Calculated properties

| Crystal | Space group | Case | Theory | Remark | Result |
|---|---|---|---|---|---|
| YScO3 | Pnma | Zr on Y's site | HSE06 | - | (3-/2-) triple acceptor level above the valence band 6.01 eV; (3-/2-) triple acceptor level below the conduction band 0.32 eV |
| Sn3CdCs2Se8 | P2_12_12_1 | Vac_Cs defect, 4a site at (0.25, 0.88, 0.05) | r²SCAN+rVV10 with HSE06 band edges | further charges may be stable | zero-phonon line for electron capture in charge state 0 1.53 eV; relaxation energy E_rel (electron capture, initial charge 0) 0.62 eV; mean phonon energy ħω for electron capture at q = 0 15 meV; lower bound to the Huang-Rhys S factor for electron capture at a centre in charge state 0 41.9; classical barrier for electron capture by multiphonon emission at a center of charge 0 0.33 eV; peak emission energy Eem for electron capture at charge 0 (if radiative) 0.91 eV |